Computed values

1. wurtz-kesterite CZSiS, Cu vacancy defect (Vac_Cu), under growth conditions most conducive to the defect, on the 2a site at (0, 0.15, 0): r2SCAN with HSE06 band edges E_form at the VBM (q = 0) 0.97 eV, E_form at the VBM (q = -1) 1.14 eV
2. CaMgSe2 (R-3m), F on Se's site, in the growth that favours it most: r2SCAN with HSE06 band edges E_form at the VBM (q = +1) -1.09 eV, E_form at the VBM (q = 0) 2.00 eV, E_form at the VBM (q = -1) 5.12 eV
3. SnHgAg2Te2Se2 (C2), Se vacancy defect (Vac_Se), under the most favorable growth conditions for the defect: r2SCAN+rVV10 with HSE06 band edges (remark: further charges may be stable) E_form at the VBM (q = 0) 1.10 eV
4. Cu6SnWS8 (F-43m, no. 216), Cu-site Sm, in the growth that favours it most: r2SCAN with HSE06 band edges (remark: further charges may be stable) E_form at the VBM (q = +2) 0.82 eV, E_form at the VBM (q = +1) 1.77 eV, E_form at the VBM (q = 0) 3.08 eV